MoZn5 [No. 65] was studied in DFT (r2SCAN), where its rigidity modulus equals 68 GPa and its modulus of elasticity in tension equals 173 GPa. Within Boltzmann equation in r2SCAN, β-FeP4 is found to have an off-diagonal fraction κ_OD/κ_L at 300 K (BTE, r2SCAN) of 0.63 %, a max-to-min anisotropy ratio of the phonon thermal conductivity at 300 K from r²SCAN BTE calculations of 1.36, a minimum principal component of κ_ph(300 K) from the BTE at the r²SCAN level of 42.60 W/m-K, a r2SCAN BTE mode-averaged phonon linewidth normalized by frequency at 300 K of 0.17 % and an average lattice thermal conductivity at 300 K from the Boltzmann transport equation with r2SCAN of 49.42 W/m-K. Within r2SCAN+rVV10, CdRuNi2C [No. 123] (uniaxial [100] strain of +4.5%, laterally clamped) is found to have a computed VBM–CBM gap of 0.0 eV. Within r2SCAN+rVV10, ScPSe2S2 [No. 2] is found to have a maximum phonon frequency of 556 cm-1, a maximum ω_LO(Γ) of 555 cm-1, a first moment of the normalized phonon density of states of 229 cm-1, an equivalent Debye temperature for the first phonon frequency moment of 439 K, a width of the largest phonon bandgap of 119 cm-1 and a vibrational energy at 0 K of 42.6 meV atom⁻¹. Within HSE06+D3(BJ), Sb4Se3 [No. 166] (remark: doubtful: it includes the strain energy of another functional's geometry) is found to have an E_form of -0.2 eV per atom. SnCd2Te3 [No. 31] was studied in DFT (PBEsol) (remark: doubtful), where its mean electronic dielectric constant ε_∞ equals 9.119 and its long-wavelength refractive index n_∞ averaged over polarisation directions equals 3.020. Within DFT (r2SCAN), double perovskite LiSm2OsO6 (calculated at 600 K) is found to have a percentage ratio of third-order to harmonic forces under classical thermal sampling of 22, a four-phonon share of heat-carrying phonon scattering in per cent of 13 and a coherences' conductivity κ_C as a percentage of total lattice thermal conductivity of 26. La3Pd3Sb4 [No. 220] was studied in r2SCAN+rVV10, where its D(E_F) with spin-orbit interaction equals 0.72 per eV per atom. A (001) slab of SrBi2B4O10 [No. 2] (terminated by O over O and BiO, from the bulk band edges) was studied in hybrid DFT (HSE06), where its VBM depth below vacuum equals 6.5 eV. Hf11Ni4Zn9 [No. 65] was studied in DFT (r2SCAN), where its D(E_F) with spin-orbit interaction equals 0.49 per eV per atom and its E_coh with spin-orbit coupling equals 4.41 eV per atom. NbCoNiB2 [No. 119] was studied in DFT (r2SCAN), where its rigidity modulus equals 195 GPa, its modulus of elasticity in tension equals 480 GPa, its Poisson's ratio σ equals 0.23, its crystal density equals 8.05 g cm⁻³, its bulk modulus B equals 295 GPa and its universal elastic anisotropy index equals 0.20. CeVO3 [No. 14] was studied in r2SCAN+U, where its band gap pressure coefficient equals 0.2 meV/GPa, its computed slope of E_g versus the natural logarithm of volume equals -0.04 eV, its computed hydrostatic deformation potential of the lowest direct gap (dE/d ln V) equals -0.39 eV, its slope of ln(magnetic moment) vs. ln(volume) equals 0.24 and its bulk modulus B equals 181 GPa. Within optB88-vdW, Hf2TaPtS8 [No. 156] is found to have an E_form of -1.3 eV per atom. La2GdSbO7 [No. 74] was studied in DFT (r2SCAN), where its Gd-site V_zz equals 24.9 ×10²¹ V/m², its EFG asymmetry (Gd) equals 0.38, its size of the Gd NMR quadrupolar coupling C_Q equals 766 MHz, its Gd NQR frequency ν_NQR (highest line) equals 392 MHz, its Sb-site V_zz equals 10.4 ×10²¹ V/m² and its EFG asymmetry (Sb) equals 0.36. Within DFT (PBEsol), Ru2TaVO8 [No. 44] ((010) biaxial strain, ε = -1.2%) is found to have a V/N of 10 Å³ per atom. Within r2SCAN+D3(BJ)-ATM, the Ti_In defect (next to 3 As and 1 P) in In4Ga3P3As4 [No. 8] (site fraction 1/12) (remark: doubtful: the moment doesn't fit the electron count, so bands are partly filled on this k-mesh) is found to have a total spin magnetic moment of the cell of 0.778 μ_B and a maximum spin magnetic moment on a single atom of 0.611 μ_B. ZnSc2CrO6 [No. 15] was studied in r2SCAN+U (remark: the magnetic order is undecided), where its maximum local magnetic moment equals 1.72 μ_B, its μ_0M equals 0.20 T and its energy gain of the FM state over the most stable alternative spin configuration equals 1 meV per magnetic atom. Within DFT (r2SCAN), Mg8Pt6Sb [No. 148] is found to have a partial DOS of Pt 5d states at E_F per eV and Pt atom of 0.21, a partial DOS of Sb 5s states at E_F per eV and Sb atom of 0.046 and a partial DOS of Sb 5p states at E_F per eV and Sb atom of 0.76. Within r2SCAN+U+rVV10, Co(HSeO3)2·2H2O [P21/c] is found to have an rms displacement u_rms of Co along [100] at T = 298 K of 0.094 Å, a b-axis RMS displacement of Co at 298 K of 0.110 Å, a root mean square atomic displacement (Co, ∥ c, 298 K) of 0.107 Å, an rms displacement u_rms of H along [100] at T = 298 K of 0.174 Å, a b-axis RMS displacement of H at 298 K of 0.178 Å and a root mean square atomic displacement (H, ∥ c, 298 K) of 0.178 Å. La8Co2In [No. 12] was studied in DFT (r2SCAN), where its rigidity modulus equals 12.3 GPa, its modulus of elasticity in tension equals 32.8 GPa, its Poisson's ratio σ equals 0.33, its crystal density equals 6.76 g cm⁻³, its bulk modulus B equals 30.9 GPa and its universal elastic anisotropy index equals 4.4. Within DFT (r2SCAN), Sr3WN4 [No. 31] is found to have a W-site V_zz of 18.7 ×10²¹ V/m² and an EFG asymmetry (W) of 0.36. Ag2HgGeTeSe3 [Cm] was studied in hybrid DFT (HSE06), where its computed lowest direct bandgap equals 0.39 eV, its computed fundamental gap including spin–orbit effects equals 0.33 eV and its computed direct gap E_g,dir with spin-orbit coupling included equals 0.33 eV. Y2Rh2Si [No. 15] was studied in DFT (r2SCAN), where its ρλ along the worst axis equals 33.1 ×10⁻¹⁶ Ω m². LaYSe3 [No. 62] (calculated at 600 K) was studied in r2SCAN+rVV10, where its frequency at 50% cumulative lattice thermal conductivity for 100 nm grains equals 59 cm-1 and its frequency at 90% cumulative lattice thermal conductivity for 100 nm grains equals 133 cm-1.